Simulation summary

With r2SCAN+rVV10, we obtain for Cd3(TeO3)2Cl2 [C2/m] an average Bader volume of Cd of 16.0 Å^3, an average Bader volume of Te of 19.8 Å^3, an average Bader volume of Cl of 30.6 Å^3 and an average Bader volume of O of 15.2 Å^3.
With r2SCAN+rVV10, we obtain for Y3ZrSb4 (yttrium zirconium antimonide) [Cmmm] an avg. Bader charge (Y) of 1.70 e, an avg. Bader charge (Zr) of 1.59 e and an avg. Bader charge (Sb) of -1.67 e.